monoclinic CuSeO3 (copper(II) selenite) (space group C2/m) was studied in r2SCAN+rVV10 shifted to the HSE06 gap, where its static refractive index n(0) equals 1.95, its optical dielectric constant equals 3.80, its refractive index at 589 nm equals 2.01, its birefringence Δn at long wavelengths equals 0.174, its refractive-index anisotropy at 589 nm equals 0.195 and its Abbe number V_d equals 18.

Within r2SCAN+rVV10 shifted to the HSE06 gap, C4H7AgN2O3 (space group C2221) is found to have a static refractive index n(0) of 1.73, an optical dielectric constant of 2.98, a refractive index at 589 nm of 1.75, a birefringence Δn at long wavelengths of 0.042, a refractive-index anisotropy at 589 nm of 0.042 and an Abbe number V_d of 41.

Within r2SCAN shifted to the HSE06 gap, rhombohedral NiCo4VS8 (space group R3m) is found to have a static refractive index n(0) of 4.78, an optical dielectric constant of 22.9, a refractive index at 589 nm of 3.90, a birefringence Δn at long wavelengths of 0.162, a refractive-index anisotropy at 589 nm of 0.975 and an E_onset (direct absorption, α = 1/μm) of 0.73 eV.

monoclinic Cs2PbS2 (space group P21/c) was studied in r2SCAN+rVV10 shifted to the HSE06 gap, where its static refractive index n(0) equals 2.16, its optical dielectric constant equals 4.67, its refractive index at 589 nm equals 2.31, its birefringence Δn at long wavelengths equals 0.139, its refractive-index anisotropy at 589 nm equals 0.166 and its E_onset (direct absorption, α = 1/μm) equals 2.84 eV.